First-principles data

When A15 trivanadium silicide is calculated with PET-OMAD-S (machine-learned potential), the unit cell volume (Z = 2) is 100.1 Å³.

We ran DFT-r2SCAN on L12 TiPt$_{3}$ and found that its unit cell volume is 60.45 Å³, its number of formula units Z is 1 and its volume per atom is 15.11 Å³.